DFT-r2SCAN gives γ′-Fe₃NiN a unit-cell volume of 53.40 Å³ and a number of formula units Z of 1.
r²SCAN+D4 predicts that PrNi₅ (space group P6/mmm, no. 191) has a unit-cell volume (6 atoms) of 82.38 Å³.
r²SCAN+rVV10 gives Mn₂RhCl₆ (space group Pnnm, no. 58) a unit-cell volume (Z = 2) of 383.8 Å³.
DFT-r2SCAN predicts that CrCo2 (space group Fmmm) has a unit-cell volume (12 atoms) of 124.4 Å³.
r²SCAN+rVV10 gives Rb₂Nd₂PaS₆ (space group C2/m, no. 12) a unit-cell volume (22 atoms) of 686.0 Å³.
DFT-PBEsol gives Sc₂IrNi (space group Fm3̄m, no. 225) a unit-cell volume of 252.9 Å³ and a number of atoms in the cell of 16.
DFT (LDA) gives CsCaSbCl₆ (space group P312, no. 149) (remark: doubtful: it relaxed to a cell whose proportions differ from the given one's by over 8%) a unit-cell volume (Z = 1) of 281.7 Å³.
r²SCAN+rVV10 predicts that CsAuBr₄ (space group P2₁/c, no. 14) has a unit-cell volume of 421.1 Å³ and a number of formula units Z of 2.
PET-OMAD-S (machine-learned potential) gives Y3AuZn2 (space group P-3m1) a unit-cell volume of 132.1 Å³ and a number of formula units Z of 1.
DFT-r2SCAN gives Ti₂AgAu₃Ga₂ (space group P4mm, no. 99) a unit-cell volume of 135.2 Å³ and a number of formula units Z of 1.
vdW-DF3-opt2 gives RbBaHgSb (space group F4̄3m, no. 216) a unit-cell volume of 584.9 Å³ and a number of atoms in the cell of 16.
PET-OMat-S (machine-learned potential) gives GeTiO₄ (space group Cmmm, no. 65) a unit-cell volume (12 atoms) of 123.1 Å³.
DFT-r2SCAN gives Ba₃LaCu₄OSe₄F₃ (space group P1̄, no. 2) a unit-cell volume (Z = 2) of 637.1 Å³ and a volume per atom of 19.91 Å³.
DFT-r2SCAN predicts that YCrFeSi2 (space group P4/nmm) has a unit-cell volume of 163.0 Å³ and a number of formula units Z of 2.
DFT-PBE predicts that CsY₂Te₃ (space group P6̄m2, no. 187) has a unit-cell volume of 218.2 Å³ and a number of formula units Z of 1.
DFT-r2SCAN predicts that Mg₅Pd₆Au (space group Immm, no. 71) has a unit-cell volume of 376.3 Å³, a number of formula units Z of 2 and a volume per atom of 15.68 Å³.